Computed values

Compound  Space group  Functional  Remark  Rb2Pd3Te4–K2Pd3Te4 mixing energy (Fddd endmembers as reference) [meV per atom]
K3RbPd6Te8 (potassium rubidium palladium telluride)  No. 5  WC  doubtful: it includes the strain energy of another functional's geometry  0.626